- RbKNa$_2$Se$_2$ in P4mm, tetragonal: DFT-PBEsol unit cell volume 177.0 Å³, number of formula units Z 1
- Li2CaPH in Cmcm: DFT-r2SCAN unit cell volume (Z = 4) 297.7 Å³